Q: What does DD-RSH-CAM give for a F self-interstitial in lithium hexafluorohafnate (P-31m)?
A: The transition level above valence band (+2/+1) is 1.21 eV, the transition level below conduction band (+2/+1) is 12.91 eV, the transition level above valence band (+1/0) is 3.31 eV, the transition level below conduction band (+1/0) is 10.81 eV, the transition level above valence band (0/-1) is 5.35 eV and the transition level below conduction band (0/-1) is 8.77 eV.

Q: What does HSE06 give for Mg vacancy in Mg2Si2As3P (C2) (remark: further charges may be stable)?
A: The transition level above valence band (+2/+1) is 0.14 eV, the transition level below conduction band (+2/+1) is 1.69 eV, the transition level above valence band (+1/0) is 0.22 eV, the transition level below conduction band (+1/0) is 1.62 eV, the transition level above valence band (0/-1) is 0.42 eV and the transition level below conduction band (0/-1) is 1.41 eV.

Q: What does DD-RSH-CAM give for a Ba-on-Mg antisite in monoclinic dibarium magnesium disilicate?
A: The transition level above valence band (+1/0) is 1.84 eV, the transition level below conduction band (+1/0) is 6.62 eV, the transition level above valence band (0/-1) is 8.08 eV and the transition level below conduction band (0/-1) is 0.38 eV.

Task: estimate the r²SCAN with HSE06 band edges result for a La-on-Sr substitution in distrontium divanadate (C2/m).
Answer: transition level above valence band (+1/0) 4.03 eV and transition level below conduction band (+1/0) 0.86 eV

Task: estimate the r²SCAN with HSE06 band edges result for a Ge-on-P substitution in boron subphosphide (R-3m).
Answer: transition level above valence band (0/-1) 0.87 eV and transition level below conduction band (0/-1) 2.34 eV

Task: estimate the r2SCAN result for a defect pair of a Te-on-As substitution and an interstitial H atom in CuAu-I ordered In₀.₅Ga₀.₅As (P-4m2) (alloy in an ordered configuration) (remark: the host may rearrange around Te_As–H_i(0)).
Answer: transition level above valence band (+2/0) 0.08 eV

Q: What does r²SCAN+rVV10 with HSE06 band edges give for a Ge-on-Se antisite in cristobalite-like germanium(IV) selenide (I-42d) (remark: further charges may be stable)?
A: The transition level above valence band (+2/0) is 0.49 eV, the transition level below conduction band (+2/0) is 1.88 eV, the transition level above valence band (0/-2) is 1.57 eV and the transition level below conduction band (0/-2) is 0.80 eV.

Task: estimate the HSE06 result for a Zr-on-Sm substitution in RbSmO₂ (R-3m) (remark: further charges may be stable; 4f levels left out).
Answer: transition level above valence band (+1/0) 4.90 eV and transition level below conduction band (+1/0) 0.03 eV

Task: estimate the DD-RSH-CAM result for a Cl-on-Te substitution in rhombohedral germanium(II) telluride (remark: further charges may be stable).
Answer: transition level above valence band (+1/0) 0.56 eV and transition level below conduction band (+1/0) 0.00 eV

Q: What does r²SCAN+rVV10 with HSE06 band edges give for a Se-on-S substitution in AsS₂ (P2₁) (Wyckoff position 2a (0.4, 0.82, 0.25))?
A: The transition level above valence band (0/-2) is 1.82 eV and the transition level below conduction band (0/-2) is 0.24 eV.

Q: What does r²SCAN with HSE06 band edges give for Cl on O's site in Zr3O3N2 (Cmcm) (site 8f at 0 0.04 0.12)?
A: The transition level above valence band (+1/0) is 3.43 eV, the transition level below conduction band (+1/0) is 0.65 eV, the transition level above valence band (0/-1) is 3.68 eV and the transition level below conduction band (0/-1) is 0.40 eV.

Q: What does r²SCAN with HSE06 band edges give for C on O's site in Ba3As2P4O16 (C2/c) (site 8f at 0.16 0.43 0.34)?
A: The transition level above valence band (+2/+1) is 1.43 eV, the transition level below conduction band (+2/+1) is 4.74 eV, the transition level above valence band (+1/0) is 2.61 eV, the transition level below conduction band (+1/0) is 3.56 eV, the transition level above valence band (0/-1) is 3.29 eV and the transition level below conduction band (0/-1) is 2.88 eV.

Task: estimate the HSE06 result for a Zn-site vacancy in ZnBe₂Se₃ (Cc).
Answer: transition level above valence band (-1/-2) 1.08 eV and transition level below conduction band (-1/-2) 2.45 eV

Task: estimate the r²SCAN with HSE06 band edges result for Cu vacancy in CuScHfSe4 (Imma).
Answer: transition level above valence band (0/-1) 0.01 eV and transition level below conduction band (0/-1) 0.58 eV

Task: estimate the r²SCAN with HSE06 band edges result for a Mn-on-Ta substitution in B-ditantalum pentoxide (C2/c).
Answer: transition level above valence band (-2/-3) 3.42 eV and transition level below conduction band (-2/-3) 1.27 eV

Q: What does r²SCAN+rVV10 with HSE06 band edges give for N on S's site in InGaS3 (Cmc21) (site 4a at 0 0.28 0.24)?
A: The transition level above valence band (0/-1) is 0.81 eV and the transition level below conduction band (0/-1) is 1.96 eV.

Q: What does HSE06 give for a Li-on-Ca substitution in SrCa₂BiN (P4/mmm)?
A: The transition level above valence band (0/-1) is 0.00 eV and the transition level below conduction band (0/-1) is 0.83 eV.

Q: What does HSE06 give for an interstitial H atom in TiFeRuSi (F-43m)?
A: The transition level above valence band (+1/0) is 0.84 eV and the transition level below conduction band (+1/0) is 0.53 eV.

Q: What does HSE06 give for interstitial H in SrCaMgSbAs (Cmc21)?
A: The transition level above valence band (+1/-1) is 0.63 eV and the transition level below conduction band (+1/-1) is 0.93 eV.

Q: What does DD-RSH-CAM give for a Cu-on-Si antisite in Cu₂SiS₃ (Cmc2₁)?
A: The transition level above valence band (-2/-3) is 2.82 eV and the transition level below conduction band (-2/-3) is 0.19 eV.

Q: What does HSE06 give for a Se-site vacancy in ordered ZnSe₀.₂S₀.₈ (I-4m2)?
A: The transition level above valence band (+2/0) is 1.48 eV, the transition level below conduction band (+2/0) is 1.57 eV, the transition level above valence band (0/-1) is 2.55 eV, the transition level below conduction band (0/-1) is 0.50 eV, the transition level above valence band (-1/-2) is 2.70 eV and the transition level below conduction band (-1/-2) is 0.35 eV.

Task: estimate the HSE06 result for interstitial H in ZnTe (F-43m).
Answer: transition level above valence band (+1/-1) 1.15 eV and transition level below conduction band (+1/-1) 1.17 eV

Q: What does HSE06 give for a Zn self-interstitial in ordered Cd₀.₂₅Zn₀.₇₅Se (Amm2) (remark: further charges may be stable)?
A: The transition level above valence band (+2/+1) is 1.95 eV, the transition level below conduction band (+2/+1) is 0.08 eV, the transition level above valence band (+1/0) is 2.01 eV and the transition level below conduction band (+1/0) is 0.02 eV.

Task: estimate the HSE06 result for a Li-on-Sr substitution in antiferrodistortive strontium titanium trioxide (remark: By its imaginary polar vibration the perfect crystal would distort at 0 K, and these numbers are for the undistorted form).
Answer: transition level above valence band (+1/-1) 0.66 eV and transition level below conduction band (+1/-1) 2.73 eV